(0001) Li7Pt2Ag9Sn6 surface (P3m1, no. 156), slab: large | RPBE | RPBE adsorption energy of H: -0.24 eV | RPBE adsorption energy of S: -0.99 eV | RPBE adsorption energy of H relative to that of S: 0.75 eV